When HfSi2N4 [P21/m, monoclinic] is calculated with PET-OMat-S (machine-learned potential), the unit cell volume is 174.5 Å³ and the number of atoms in the cell is 14.

When hcp Mg [P63/mmc, hexagonal] is calculated with DFT-r2SCAN, the unit cell volume is 45.15 Å³ and the number of atoms in the cell is 2.

We ran DFT-PBEsol on FePtB2 [Amm2] and found that its unit cell volume (8 atoms) is 73.90 Å³.

We ran DFT-r2SCAN on SbS [P63/mmc, hexagonal] and found that its unit cell volume is 90.28 Å³ and its number of atoms in the cell is 4.

When GeBi4Te7 [P-3m1] is calculated with GFN1-xTB (tight binding), the unit cell volume is 346.5 Å³ and the number of formula units Z is 1.

We ran SevenNet-l3i5 (machine-learned potential) on Cu6Ni5Rh [P2/m, monoclinic] and found that its unit cell volume (12 atoms) is 138.8 Å³.

When SnZnTa4C2 [P-6m2, hexagonal] is calculated with DFT-PBEsol, the unit cell volume is 117.7 Å³ and the number of atoms in the cell is 8.

We ran DFT-r2SCAN on BiHfBa2O6 [R-3, rhombohedral] and found that its unit cell volume (hexagonal axes, 30 atoms) is 467.3 Å³.

We ran DFT-HSE06 on Be5MgN4 [P2/m, monoclinic] and found that its unit cell volume (20 atoms) is 142.4 Å³.

When TiCuO2 [Pmma, orthorhombic] is calculated with r2SCAN+U, the unit cell volume (80 atoms) is 928.8 Å³.

When BiHg4Ba4K4Sb3 [P-43m, cubic] is calculated with DFT-PBEsol, the unit cell volume is 550.4 Å³, the number of formula units Z is 1 and the volume per atom is 34.40 Å³.

We ran SevenNet-l3i5 (machine-learned potential) on Zr2BaCaO6 [Amm2, orthorhombic] and found that its unit cell volume is 297.4 Å³, its number of formula units Z is 2 and its volume per atom is 14.87 Å³.

We ran DFT-r2SCAN on Sn3Pt10Co2Ca [P4/mmm, tetragonal] and found that its unit cell volume is 256.3 Å³, its number of atoms in the cell is 16 and its volume per atom is 16.02 Å³.

We ran SCAN+rVV10 on PtTaS3Se [Pm, monoclinic] and found that its unit cell volume is 118.1 Å³ and its number of atoms in the cell is 6.

When CdPbCaF6 [P3m1, trigonal] is calculated with r2SCAN+rVV10, the unit cell volume is 129.2 Å³ and the number of formula units Z is 1.

When Mg2Ge3As2Te [P-4m2, tetragonal] is calculated with r2SCAN+rVV10, the unit cell volume (8 atoms) is 207.7 Å³.